First-principles data

We ran r2SCAN meta-GGA on Pr3Be4Si4 (Immm, no. 71) and found that its E_form is -0.54 eV/atom.
When a missing oxygen atom (v(O)) in NaBaP3O9 (P212121, no. 19) (site 4a: 0.18 0.69 0.13) is calculated with r2SCAN with HSE06 band edges (remark: further charges may be stable), the E_ZPL (electron capture, initial charge +2) is 4.42 eV, the Franck–Condon relaxation energy on electron trapping by the +2 charge state is 3.61 eV, the mean phonon energy ħω for electron capture at q = +2 is 13 meV, the lower bound on the HR factor for electron capture at charge +2 is 280.5 and the classical barrier for nonradiative electron capture in the +2 charge state is 0.05 eV.
We ran r2SCAN meta-GGA on Y12Ni6Pd (Im-3, no. 204) and found that its number of interstitial electrons per formula unit is 1.36.
When electrons as charge carriers in C12H12F4O8Zn (P-1, no. 2) is calculated with r2SCAN + SOC, the peak thermoelectric power factor per relaxation time at room temperature is 5.7 ×10¹⁰ W/(m K² s), the peak thermoelectric power factor per relaxation time at 600 K is 6.5 ×10¹⁰ W/(m K² s) and the peak thermoelectric power factor per relaxation time at 900 K is 5.7 ×10¹⁰ W/(m K² s).
We ran r2SCAN+rVV10 on a film of HoMg(110) (Pm-3m) on BaMg2Bi2(0001) (P-3m1) (remark: this method failed a lab check: work of separation) and found that its ideal work of separation is 1.21 J/m2.
When SrCuW2O8 (P-1, no. 2) is calculated with r2SCAN+U, the number of 3d electrons per copper atom in filled states is 9.2, the Cu 3d-band center vs. VBM (occupied states) is -3.19 eV, the number of 5d electrons per tungsten atom in filled states is 3.0, the W 5d-band center vs. VBM (occupied states) is -4.00 eV, the number of 2p electrons per oxygen atom in filled states is 4.9 and the O 2p-band center vs. VBM (occupied states) is -2.43 eV.
When CsAgAu2Se2 (C2/m) (+1.6% biaxial strain in the (001) plane) is calculated with HSE06 hybrid DFT, the maximum distance from Ag to its first-shell neighbors is 2.524 Å and the out-of-plane strain ε⊥ for the (001) orientation is -2.847 %.
When Ti3SbN (Cmcm, no. 63) is calculated with r2SCAN meta-GGA, the N NQCC (absolute value) is 0.420 MHz and the position of the highest-frequency peak in the nitrogen NQR spectrum is 0.410 MHz.
We ran r2SCAN meta-GGA on SrAg5Ge2 (Immm, no. 71) and found that its N(EF) is 0.31 per eV per atom.
When B32 LiIn is calculated with r2SCAN+D3, the B0 is 43 GPa. Experimentally, LiIn (Fd-3m) has a bulk modulus of 39 GPa (NaTl type).
We ran r2SCAN meta-GGA on Pb3GeO5 (P21, no. 4) and found that its effective e33 along the optimum direction is 0.47 C/m2, its max. longitudinal piezo coefficient d is 9.6 pC/N, its maximum shear piezoelectric coefficient d is 9.5 pC/N, its magnitude of the hydrostatic piezoelectric coefficient dh is 6.9 pC/N, its maximum longitudinal g coefficient is 84.0 mV m/N and its largest squared thickness coupling factor is 3.6 %.
We ran r2SCAN meta-GGA on Ba2Ni2Sb2N (C2/m, no. 12) and found that its logarithmic volume derivative of the magnetic moment is 3.32 and its hydrostatic bulk modulus is 49.9 GPa.
We ran r2SCAN with HSE06 band edges on interstitial oxygen (O(i)) in SbP5O14 (Pnma, no. 62) (optimal growth conditions for forming the defect) and found that its defect formation energy at the valence band maximum (q = +2) is 0.53 eV, its defect formation energy at the valence band maximum (q = +1) is 2.26 eV, its defect formation energy at the valence band maximum (q = 0) is 3.28 eV, its defect formation energy at the valence band maximum (q = -1) is 5.22 eV and its defect formation energy at the valence band maximum (q = -2) is 6.36 eV.
When 3R-tungsten(IV) selenide is calculated with HSE06 + SOC, the Seebeck coefficient along a at zero doping and T = 900 K is -4 μV K⁻¹ and the Seebeck coefficient along c at zero doping and T = 900 K is -441 μV K⁻¹.
We ran r2SCAN meta-GGA on YSc2Cu (Pnma, no. 62) and found that its N(EF) is 0.62 per eV per atom.
When VNi15Sb4 (P4/mmm, no. 123) is calculated with r2SCAN meta-GGA, the V atomic magnetic moment μ(V) is 0.19 μB.
We ran r2SCAN meta-GGA on Mg6NiPt5 (Cmmm, no. 65) and found that its number of 3d electrons per nickel atom in filled states is 9.1, its centroid of the occupied Ni 3d PDOS (EF = 0) is -1.36 eV, its number of 5d electrons per platinum atom in filled states is 9.4 and its centroid of the occupied Pt 5d PDOS (EF = 0) is -3.34 eV.
When amorphous 86.4SiO2–8.5La2O3–5.1Y2O3 (mol%) is calculated with r2SCAN meta-GGA (remark: a learned potential made the glass), the form. energy is -3.101 eV/atom.
We ran r2SCAN meta-GGA on La2CoN2 (I4/mmm, no. 139) and found that its N(EF) is 0.34 per eV per atom.
We ran WC on Sc2CoNiZn2 (Pmma, no. 51) (remark: doubtful: it includes the strain energy of another functional's geometry) and found that its E_form is -0.40 eV/atom.
When Sc6CoCu5 (Immm) is calculated with r2SCAN meta-GGA, the number of 3d electrons per scandium atom in filled states is 2.0, the centroid of the occupied Sc 3d PDOS (EF = 0) is -1.87 eV, the number of 3d electrons per cobalt atom in filled states is 7.9, the centroid of the occupied Co 3d PDOS (EF = 0) is -1.93 eV, the number of 3d electrons per copper atom in filled states is 9.7 and the centroid of the occupied Cu 3d PDOS (EF = 0) is -3.36 eV.
We ran GW (G₀W₀@HSE06) on HgZn3Te4 (Pmn21, no. 31) and found that its calculated VBM–CBM gap is 1.94 eV.
We ran r2SCAN+rVV10 with HSE06 band edges on substitutional chromium on the gallium site (Cr(Ga)) in Ga3AlSb4 (P-43m, no. 215) (optimal growth conditions for forming the defect) and found that its ΔHf (EF = E_VBM + Eg/2) is 1.51 eV.
When MoNiAs2 (P63/mmc) is calculated with r2SCAN meta-GGA, the mean atoms-in-molecules (AIM) basin volume for Mo is 15.1 Å^3, the mean atoms-in-molecules (AIM) basin volume for Ni is 10.8 Å^3 and the mean atoms-in-molecules (AIM) basin volume for As is 17.4 Å^3.